Simulation summary

crystal	space group	theory	result	expt.
CePu2O4	Fd-3m, no. 227	r2SCAN+U	energy above hull 145 meV/atom; states at Fermi level 0.48 per eV per atom; unenhanced Sommerfeld coefficient 7.98 mJ/(mol K²); density 9.11 g/cm³; states at Fermi level with spin-orbit coupling 0.44 per eV per atom	-
Y6InSe3S2	C2/m	DFT (r2SCAN)	energy above hull 48 meV/atom; cohesive energy 5.22 eV/atom; states at Fermi level 0.44 per eV per atom; unenhanced Sommerfeld coefficient 12.4 mJ/(mol K²); density 5.46 g/cm³	-
K2InTe2	Cmc21	r2SCAN+rVV10	energy above hull 64 meV/atom; cohesive energy 2.82 eV/atom; states at Fermi level 0.11 per eV per atom; unenhanced Sommerfeld coefficient 1.35 mJ/(mol K²); density 4.01 g/cm³; formation energy with spin-orbit coupling -0.918 eV/atom	-
La2Ni2Ir	Immm	DFT (r2SCAN)	energy above hull 29 meV/atom; cohesive energy 5.33 eV/atom; states at Fermi level 0.91 per eV per atom; unenhanced Sommerfeld coefficient 10.75 mJ/(mol K²); density 9.91 g/cm³; formation energy with spin-orbit coupling -0.465 eV/atom	-
Sc12Ni6In	Im-3, no. 204	DFT (r2SCAN)	energy above hull 13 meV/atom; cohesive energy 4.52 eV/atom; states at Fermi level 0.88 per eV per atom; unenhanced Sommerfeld coefficient 39.3 mJ/(mol K²); density 4.56 g/cm³	-
Ca2Pd3AuGa4	P-4m2, no. 115	DFT (r2SCAN)	energy above hull 45 meV/atom; cohesive energy 3.84 eV/atom; states at Fermi level 0.50 per eV per atom; unenhanced Sommerfeld coefficient 11.7 mJ/(mol K²); density 7.56 g/cm³; formation energy with spin-orbit coupling -0.715 eV/atom	-
HfNb2Be9	R-3m, no. 166	DFT (r2SCAN)	energy above hull 0.0 meV/atom; cohesive energy 4.71 eV/atom; states at Fermi level 0.32 per eV per atom; unenhanced Sommerfeld coefficient 9.1 mJ/(mol K²); density 5.68 g/cm³; formation energy with spin-orbit coupling -0.258 eV/atom	-
CaY3Co8P8	P4/mmm, no. 123	DFT (r2SCAN)	energy above hull 0.0 meV/atom; cohesive energy 4.96 eV/atom; states at Fermi level 0.37 per eV per atom; unenhanced Sommerfeld coefficient 17.4 mJ/(mol K²); density 6.18 g/cm³	-
Mg3Ag2Zn3	Pmmm, no. 47	DFT (r2SCAN)	energy above hull 81 meV/atom; cohesive energy 2.01 eV/atom; states at Fermi level 0.24 per eV per atom; unenhanced Sommerfeld coefficient 4.56 mJ/(mol K²); density 5.97 g/cm³	-
Ba2Au5Si2	P4/mmm, no. 123	DFT (r2SCAN)	energy above hull 67 meV/atom; cohesive energy 3.95 eV/atom; states at Fermi level 0.31 per eV per atom; unenhanced Sommerfeld coefficient 6.57 mJ/(mol K²); density 9.16 g/cm³; formation energy with spin-orbit coupling -0.560 eV/atom	-
Ca2Pt2Cu	Immm, no. 71	DFT (r2SCAN)	energy above hull 0.0 meV/atom; cohesive energy 4.71 eV/atom; states at Fermi level 0.33 per eV per atom; unenhanced Sommerfeld coefficient 3.90 mJ/(mol K²); density 8.74 g/cm³; formation energy with spin-orbit coupling -0.799 eV/atom	-
PdInGa	Pnma, no. 62	DFT (r2SCAN)	energy above hull 49 meV/atom; cohesive energy 3.54 eV/atom; states at Fermi level 0.32 per eV per atom; unenhanced Sommerfeld coefficient 2.28 mJ/(mol K²); density 9.03 g/cm³	-
CoSbTe	Pmn21, no. 31	DFT (r2SCAN)	energy above hull 0.0 meV/atom; cohesive energy 3.36 eV/atom; states at Fermi level 0.22 per eV per atom; unenhanced Sommerfeld coefficient 1.59 mJ/(mol K²); density 8.16 g/cm³; formation energy with spin-orbit coupling -0.173 eV/atom	CoSbTe (marcasite type, Pnnm): density 8.11 g/cm³ (298 K, X-ray density)
MoPd5	P-62m	DFT (r2SCAN)	energy above hull 46 meV/atom; cohesive energy 4.40 eV/atom; states at Fermi level 0.99 per eV per atom; unenhanced Sommerfeld coefficient 13.98 mJ/(mol K²); density 11.71 g/cm³	-
NbPt9Al2	P4/mmm, no. 123	DFT (r2SCAN)	energy above hull 0.0 meV/atom; cohesive energy 6.13 eV/atom; states at Fermi level 0.40 per eV per atom; unenhanced Sommerfeld coefficient 11.3 mJ/(mol K²); density 17.48 g/cm³; formation energy with spin-orbit coupling -0.713 eV/atom	-
CaNiAgGe2	I-4m2	DFT (r2SCAN)	energy above hull 114 meV/atom; cohesive energy 3.81 eV/atom; states at Fermi level 0.53 per eV per atom; unenhanced Sommerfeld coefficient 6.20 mJ/(mol K²); density 6.37 g/cm³	-
ZrSi2	Cmmm, no. 65	DFT (r2SCAN)	energy above hull 102 meV/atom; cohesive energy 5.56 eV/atom; states at Fermi level 0.28 per eV per atom; unenhanced Sommerfeld coefficient 1.98 mJ/(mol K²); density 4.81 g/cm³	ZrSi2 (Cmcm): density 4.9 g/cm³ (300 K)
V2WMo2	R-3m	DFT (r2SCAN)	energy above hull 6 meV/atom; cohesive energy 5.83 eV/atom; states at Fermi level 0.53 per eV per atom; unenhanced Sommerfeld coefficient 6.30 mJ/(mol K²); density 10.82 g/cm³; formation energy with spin-orbit coupling -0.111 eV/atom	-
SrCaLa2Ir	P4/mmm, no. 123	DFT (r2SCAN)	energy above hull 40 meV/atom; cohesive energy 4.15 eV/atom; states at Fermi level 0.63 per eV per atom; unenhanced Sommerfeld coefficient 7.35 mJ/(mol K²); density 5.22 g/cm³; formation energy with spin-orbit coupling -0.357 eV/atom	-
triple perovskite NaBa3Os2O9	-	DFT (r2SCAN)	energy above hull 14 meV/atom; cohesive energy 5.43 eV/atom; states at Fermi level 0.31 per eV per atom; unenhanced Sommerfeld coefficient 11.1 mJ/(mol K²); density 7.40 g/cm³; formation energy with spin-orbit coupling -2.167 eV/atom	-
FeAgZn2	P4/mmm, no. 123	DFT (r2SCAN)	energy above hull 52 meV/atom; cohesive energy 2.61 eV/atom; states at Fermi level 0.40 per eV per atom; unenhanced Sommerfeld coefficient 3.76 mJ/(mol K²); density 8.66 g/cm³	-
Ba3Ge4Si2	C2/m, no. 12	DFT (r2SCAN)	energy above hull 52 meV/atom; cohesive energy 3.96 eV/atom; states at Fermi level 0.37 per eV per atom; unenhanced Sommerfeld coefficient 7.83 mJ/(mol K²); density 4.97 g/cm³	-
CaNiCuGa2	I-4m2, no. 119	DFT (r2SCAN)	energy above hull 59 meV/atom; cohesive energy 3.64 eV/atom; states at Fermi level 0.51 per eV per atom; unenhanced Sommerfeld coefficient 6.00 mJ/(mol K²); density 5.84 g/cm³	-
Ba2Mg4Sn3Bi	P-4m2	DFT (r2SCAN)	energy above hull 48 meV/atom; cohesive energy 2.88 eV/atom; states at Fermi level 0.16 per eV per atom; unenhanced Sommerfeld coefficient 3.9 mJ/(mol K²); density 5.19 g/cm³; formation energy with spin-orbit coupling -0.580 eV/atom	-